Computed values

Compound & Symmetry & Method & Result \\
\hline
Ac2Pd2Hg intermetallic & Cmmm, no. 65 & r2SCAN+rVV10 & volume of the conventional unit cell (10 atoms) 267.1 Å³ \\
CaPdCuGa intermetallic & R3m, no. 160 & DFT (r2SCAN) & cell volume (hexagonal axes) 237.4 Å³; number of atoms in the cell 12 \\
BaInZn2Ge & Imm2 & DFT (PBEsol) & unit cell volume 226.6 Å³; number of atoms in the cell 10 \\
magnesium zinc mercury oxide Mg3Zn2HgO6 & C2, no. 5 & DFT (PBEsol) & volume of the conventional unit cell 302.7 Å³; number of formula units Z 2 \\